Within r2SCAN, the zinc indium gallium oxide Zn$_{3}$InGaO$_{6}$ (#160) is found to have an EFG V$_{zz}$ (In) of 7.05 ×10²¹ V/m², a (V$_{xx}$ − V$_{yy}$)/V$_{zz}$ at the In site of 0.00, an In NQCC (absolute value) of 132 MHz, a highest pure quadrupole resonance frequency of indium of 21.9 MHz, an EFG V$_{zz}$ (Ga) of -4.75 ×10²¹ V/m² and a (V$_{xx}$ − V$_{yy}$)/V$_{zz}$ at the Ga site of 0.00. the barium gold silicide BaAu$_{3}$Si (#160) was studied in r2SCAN, where its spectral width of the hyperbolic regime equals 0.00 eV and its absorptive part ε$_{2}$ of the interband dielectric function averaged from 800 to 2500 nm equals 18.